Computed values

Al2PBr in Cm by PBE+D3(BJ) → volume of the unit cell (24 atoms) 621.5 Å³
monoclinic Cd3SSe2 in Cc, no. 9 by r²SCAN+D3(BJ)-ATM+SOC → unit cell volume 654.6 Å³, number of atoms in the cell 24
cubic Rb3SmSb2 in Ia-3, no. 206 by r²SCAN+rVV10 → volume of the conventional unit cell 4149 Å³, number of atoms in the cell 96, volume per atom 43.22 Å³
matlockite-type SrBrF by r²SCAN+rVV10 → unit cell volume 128.8 Å³, number of formula units Z 2
trigonal Co2Pd in P-3m1, no. 164 by DFT-r2SCAN → cell volume 37.25 Å³, number of formula units Z 1
WMo5N3 in P3m1 by PET-MAD-S 1.6 (machine-learned potential) → unit cell volume (Z = 1) 107.3 Å³
rhombohedral Y2Rh3Si in R-3m, no. 166 by DFT-r2SCAN → unit cell volume (hexagonal axes) 309.7 Å³, number of atoms in the cell 18
trigonal SrPbSO6 in P312, no. 149 by r²SCAN+rVV10 → conventional cell volume (9 atoms) 119.4 Å³